{"compound": "tetragonal GaCo2Ta2Sb", "space_group": "I-42d, no. 122", "method": "r²SCAN shifted to the HSE06 gap", "long-wavelength index of refraction": 4.30, "ε_inf": 18.5, "n at 589 nm": 5.73, "Δn (long-wavelength limit)": 0.005, "birefringence at a wavelength of 589 nm": 0.027, "direct absorption onset at α = 1 μm⁻¹ [eV]": 1.79}
{"compound": "tetragonal RhRu2Ti3", "space_group": "P4/mmm, no. 123", "method": "DFT (r2SCAN)", "average Bader volume of Ti [Å3]": 9.2, "average Bader volume of Ru [Å3]": 19.8, "average Bader volume of Rh [Å3]": 19.7}
{"compound": "monoclinic CuV3P4O16", "space_group": "Pm, no. 6", "method": "r²SCAN+U", "C11 [GPa]": 120, "C12 [GPa]": 2.8, "C13 [GPa]": 49.0, "C22 [GPa]": 157, "C23 [GPa]": -8.1, "C33 [GPa]": 154}
{"compound": "BaSr10Ca2", "space_group": "Fmmm", "method": "DFT (r2SCAN)", "ρ [g/cm3]": 2.41}
{"compound": "monoclinic VHfO4F", "space_group": "C2/m, no. 12", "system": "p-type conduction", "method": "r²SCAN+SOC", "remark": "The holes are so heavy that they may hop rather than move in bands, which the calculation assumes", "thermopower at 600 K for a doping level of 1e+18 cm⁻³ [μV K⁻¹]": 804, "thermopower at 600 K for a doping level of 1e+19 cm⁻³ [μV K⁻¹]": 606, "thermopower at 600 K for a doping level of 1e+20 cm⁻³ [μV K⁻¹]": 407, "thermopower at 600 K for a doping level of 1e+21 cm⁻³ [μV K⁻¹]": 203}
{"compound": "interface between amorphous Al2O3 and In2AsP", "method": "r²SCAN with hybrid band edges", "remark": "a learned potential made the glass; this method failed its lab check", "electron tunneling barrier [eV]": 3.245, "hole tunneling barrier [eV]": 3.261}
{"compound": "C54 Al2Ru", "system": "V_{Al} defect, growth conditions giving the lowest defect formation energy", "method": "r²SCAN with HSE06 band edges", "formation energy (EF = Eg/2) [eV]": 1.07}
{"compound": "monoclinic TaTi2HfN4", "space_group": "P2/m, no. 10", "method": "DFT (r2SCAN)", "cell volume per atom [Å^3/atom]": 10}
{"compound": "Co3NiCu3", "space_group": "R3m", "method": "DFT-PBEsol", "a-axis length [Å]": 2.463, "lattice parameter c [Å]": 43.09}
{"compound": "CaZnSnF6", "space_group": "P312", "method": "DFT (r2SCAN)", "calculated min. direct gap (incl. SOC) [eV]": 4.22}
{"compound": "monoclinic Zr2Sc4SiS5", "space_group": "C2/m, no. 12", "method": "r²SCAN, from the optical spectrum", "ħω_p (Drude) [eV]": 3.07}
{"compound": "triclinic NbTiSe5", "space_group": "P-1, no. 2", "method": "r²SCAN+rVV10", "interlayer sliding barrier [meV/Å²]": 4.29, "barrier height for layer gliding (at the higher-barrier gap where there are two) [meV/Å²]": 4.29}
{"compound": "Ni2Cu3", "space_group": "Immm", "method": "SCAN+rVV10", "net magnetization [Bohr magnetons per atom]": 0.2}
{"compound": "Hf4MoCN4", "space_group": "I4mm", "method": "MS0", "electronic density of states near the Fermi level (within about 0.2 eV) [states/eV per atom]": 0.381}
{"compound": "monoclinic CuC4N2H4Cl2", "space_group": "C2/m, no. 12", "method": "r²SCAN+rVV10", "NN C–H separation [Å]": 1.08, "NN C–N separation [Å]": 1.34, "NN Cu–N separation [Å]": 2.01, "NN Cu–Cl separation [Å]": 2.29}
{"compound": "ErZrCo2", "space_group": "P4/mmm", "method": "MACE-MPA-0 (machine-learned potential)", "frequency of the lowest Γ-point optical mode (negative values denote imaginary frequencies) [cm-1]": 66.93}
{"compound": "tetragonal strontium magnesium molybdenum oxide", "space_group": "I4/m, no. 87", "system": "H_{i} defect, growth conditions giving the lowest defect formation energy", "method": "r²SCAN with HSE06 band edges", "remark": "further charges may be stable", "formation energy (EF = Eg/2) [eV]": 0.14}
{"compound": "cubic NbScMg2O6", "space_group": "Fm-3m, no. 225", "method": "DFT-PBEsol", "remark": "doubtful", "hole effective mass mh* harmonically averaged over directions [m0]": 1.533}
{"compound": "orthorhombic ordered Sn0.75Ge0.25Se", "space_group": "Pmn21, no. 31", "method": "r²SCAN+rVV10", "n(Sn 5s) per atom summed over filled states": 1.9, "tin 5s band centre (filled states only, valence band top at zero) [eV]": -6.25, "n(Sn 5p) per atom summed over filled states": 1.8, "n(Ge 4s) per atom summed over filled states": 1.9, "germanium 4s band centre (filled states only, valence band top at zero) [eV]": -7.50, "n(Ge 4p) per atom summed over filled states": 2.0}
{"compound": "monoclinic K3NpP2O8", "space_group": "P21/m, no. 11", "method": "DFT (r2SCAN)", "local magnetic moment on Np [μ_B]": 3.47}
{"compound": "CsCl-type thorium monotelluride", "method": "r²SCAN+rVV10", "remark": "metallic, and in good metals electrons carry most of the heat", "B/G": 1.58, "longitudinal sound velocity vL [km s⁻¹]": 3.99, "transverse sound velocity [km s⁻¹]": 2.34, "average speed of sound [km s⁻¹]": 2.59, "Debye temperature θD [K]": 253, "lower limit of lattice thermal conductivity [W/m-K]": 0.52}
{"compound": "I4/m Ti5Te4(110) on F-43m BeTe(110)", "method": "r²SCAN+rVV10", "shortest interfacial contact distance [Å]": 3.36, "interfacial dipole [eV]": 0.149}
{"compound": "La5Pd2Bi", "space_group": "I4/mcm", "method": "DFT (r2SCAN)", "n(La 5d) per atom summed over filled states": 2.1, "DOS-weighted average of E − EF over occupied La 5d states [eV]": -1.73, "n(La 4f) per atom summed over filled states": 0.1, "DOS-weighted average of E − EF over occupied La 4f states [eV]": -1.65, "n(Pd 4d) per atom summed over filled states": 9.2, "DOS-weighted average of E − EF over occupied Pd 4d states [eV]": -3.46}
{"compound": "Zr4FeCo", "space_group": "I422", "method": "DFT (r2SCAN)", "net magnetization [Bohr magnetons per atom]": 0.0}
{"compound": "monoclinic chromium selenide bromide", "space_group": "C2/m, no. 12", "method": "HLE17", "net magnetization [Bohr magnetons per atom]": 1.0}
{"compound": "hexagonal Hf3AgB4Bi2", "space_group": "P-6m2, no. 187", "method": "DFT-PBEsol", "ΔEf [eV per atom]": -0.6}
{"compound": "monoclinic TiLa4O4Se4", "space_group": "C2/m, no. 12", "method": "r²SCAN+SOC", "remark": "The undoped crystal's own electrons and holes change the coefficient by 10 μV/K or more up to 10¹⁸ per cm³ at 600 K and up to 10¹⁹ at 900 K, and the second set's often at heavier doping and lower temperature too. Those values, of which some even have their sign reversed, hang on the gap, and on giving electrons and holes the same relaxation time. r2SCAN usually makes a gap too narrow. HSE06 gives these bands a gap of 1.42 eV", "ratio of electrical conductivity to relaxation time at 600 K without doping [×10¹⁸ per Ω m s]": 0.0078, "ratio of electrical conductivity to relaxation time at 900 K without doping [×10¹⁸ per Ω m s]": 0.14}
{"compound": "rhombohedral InB3N3As", "space_group": "R3m, no. 160", "method": "hybrid DFT (HSE06)", "cell volume per atom [Å^3/atom]": 10}
{"compound": "monoclinic PrCsSiTe4", "space_group": "P21/m, no. 11", "method": "hybrid DFT (HSE06)", "remark": "4f levels left out", "calculated min. direct gap [eV]": 1.78, "bandgap calculated with spin–orbit coupling (SOC) [eV]": 1.46, "calculated min. direct gap (incl. SOC) [eV]": 1.63}
{"compound": "triclinic In2PtCoLa6", "space_group": "P-1, no. 2", "method": "DFT (r2SCAN)", "ΔEf [eV per atom]": -0.5}
{"compound": "LaSbAs2", "space_group": "Cm", "method": "r²SCAN+rVV10", "average Bader charge of La [e]": 1.65, "average Bader charge of Sb [e]": 0.26, "average Bader charge of As [e]": -0.96}
{"compound": "tetragonal GaHg2AgTe4", "space_group": "I-42m, no. 121", "system": "+2.4% equibiaxial strain in (001)", "method": "DFT-PBEsol", "cell volume per atom [Å^3/atom]": 33}